Task: estimate the r2SCAN meta-GGA result for Co1 Hf2 Si2 (space group C2/m, #12) (-1.5% biaxial strain parallel to (001)) (remark: doubtful).
Answer: strain energy per atom 8.396 meV per atom

Task: estimate the PET-OMAD-S (machine-learned potential) result for Cu2 Ni1 Ti1 (space group P21/m, #11) (+0.5% biaxial strain parallel to (001)).
Answer: strain energy per atom 0.511 meV per atom and mean in-plane stress (negative in compression) 1.331 GPa

Q: What does PET-OMat-S (machine-learned potential) give for Ga3 O7 V1 (space group R3m, #160) (+2% biaxial strain parallel to (11-20))?
A: The strain energy per atom is 6.380 meV per atom and the mean in-plane stress (negative in compression) is 4.092 GPa.

Task: estimate the HSE06 hybrid DFT result for Mg3SnS4 (space group P4/mmm) (+1.8% shear strain between [100] and [001]).
Answer: strain energy per atom 0.746 meV per atom and shear stress 0.676 GPa